Computed values

RbPtO6Cl (space group P312); HSE06+BSE; lowest bright exciton energy 2.683 eV